DFT results

According to r2SCAN meta-GGA, Mg3Pd2Cu intermetallic in P4/mmm has a unscreened plasma energy of free electrons of 7.33 eV, a least unscreened plasma energy over polarisations of 7.22 eV, a plasmonic quality −ε1/ε2 at 633 nm of 1.7, a sunlight absorbed by an opaque piece of 21 % and a daylight through a 10 nm film of 41 %.